At the PET-MAD-S 1.6 (machine-learned potential) level, 3C-SiC (space group F$\bar{4}$3m) shows an E − E$_{WZ}$ of -12.76 meV atom⁻¹.
At the optB86b-vdW level, rhombohedral ZnTe (space group R3m) shows an E − E$_{WZ}$ of -6.04 meV atom⁻¹.
At the r²SCAN level, CdSe (space group P63/mmc) shows an E − E$_{WZ}$ of 139.0 meV atom⁻¹.
According to r²SCAN, B1 CdS has an E − E$_{WZ}$ of 82.21 meV atom⁻¹.